First-principles data

Crystal; Space group; Case; Functional; Remark; Result
CuGa2Si2As5; C2; -; HSE06 hybrid DFT; -; calculated energy gap 1.36 eV
manganese(III) bromide; R3; transition: Curie; PBE force theorem; -; θCW (magnetic force theorem) -25 K
Cu2PdCl4; P-1; -; HSEsol; -; enthalpy of formation -0.63 eV per atom
CuCrO4; Cmcm; -; HSE06 hybrid DFT; -; calculated minimum direct band gap 3.12 eV
KAuS; Cmcm; -; r2SCAN meta-GGA; -; electron effective mass 0.66 m0
CdZn3S3Se; P3m1; Al substituting for Zn (next to 4 S), under +3% of biaxial strain in the (0001) plane (on the ordered crystal's own axes), 1 in 12; r2SCAN meta-GGA; doubtful: it includes the strain energy of another functional's geometry; substitution energy E_sub 0.85 eV
Na6(C2)(CN2)2; C2/m; -; DD-RSH-CAM; -; calculated energy gap 7.20 eV
CuAu-I Al0.5Ga0.5As; -; biaxially strained by +3% in the (110) plane; HSE06 hybrid DFT; -; calculated energy gap 1.28 eV